DFT results

1. NbTi3Si2Ge2 (Pmm2): PBE volume of the unit cell (8 atoms) 128.3 Å³, volume per atom 16.04 Å³
2. LuFe2CrO6 (R3): r2SCAN+U volume of the unit cell (hexagonal axes) 325.5 Å³, number of formula units Z 3
3. ordered Hf₁.₅Ti₀.₅BiAs (P3m1): HSE06 volume of the unit cell 172.7 Å³, number of atoms in the cell 8
4. Li₂CdO₂ (P3̄m1): r2SCAN volume of the unit cell (5 atoms) 50.65 Å³
5. SnSi3O8 (Immm): MACE-MPA-0 (machine-learned potential) volume of the unit cell 220.9 Å³, number of formula units Z 2
6. MnPd₂Ga (I4/mmm): LDA volume of the unit cell 108.9 Å³, number of atoms in the cell 8
7. La₆PtZn₂ (P6̄2m): PBEsol volume of the unit cell 248.4 Å³, number of atoms in the cell 9
8. TaMn₄Pt₁₅ (P4/mmm): r2SCAN volume of the unit cell (20 atoms) 302.0 Å³